* perovskite KTaO$_3$, at 15 GPa: GGA-PBEsol lowest Γ-point phonon frequency excluding acoustic modes (imaginary reported as negative) 133.2 1/cm